r²SCAN+U predicts that Ca2BiMnO6 (space group Cmc2_1, #36) has an effective density of valence states at 300 K of 2.4e+20 per cm³, a distance to the next valence band of its spin of 0.00 eV and a distance to the valence top of the other spin of 0.34 eV.
r²SCAN with HSE06 band edges gives a vacant copper site in ilmenite-type CuVO3 (space group R-3, #148) (in the growth that favours it most) a formation energy with Fermi level at valence band top (charge 0) of 1.10 eV and a formation energy with Fermi level at valence band top (charge -1) of 1.14 eV.
r2SCAN gives Sc6IrAs2 (space group P-62m, #189) a mean Bader basin volume (Sc) of 13.0 Å³, a mean Bader basin volume (Ir) of 39.2 Å³ and a mean Bader basin volume (As) of 32.6 Å³.
r2SCAN gives NbNiAuZn (space group P4mm, #99) a wavelength (dip in reflectance) of 460 nm and a reflectance (dip in reflectance) of 42 %.
r²SCAN+rVV10 shifted to the HSE06 gap gives Rb2CeNd2Se6 (space group C2/m, #12) a refractive index at 589 nm (perpendicular to the ab plane) of 2.28, a refractive index at 589 nm (along a) of 2.74 and a refractive index at 589 nm (along b) of 2.75.
HSE06+D3(BJ) gives Rh3P3I5F (space group P31m) a volume of 23.0 Å³ per atom.
RPA+ on HSE06's orbitals gives gallium-vacancy-assisted migration of gallium-site scandium in β-gallium(III) oxide (3- charge state) (remark: r2SCAN's barrier changed by -0.47 eV from the smaller supercell to the larger, so it may not be converged in the cell's size; r2SCAN's value in the smaller cell, where this and the later corrections are taken, differs from the larger cell's by 0.47 eV; this method missed its lab check) a migration barrier (along [0 1 0]) of 1.97 eV.
r²SCAN+rVV10 predicts that In5Ga2Bi2 (space group Cmce, #64) has a width of hyperbolic range of 0.00 eV and a mean interband ε2 from 800 to 2500 nm of 101.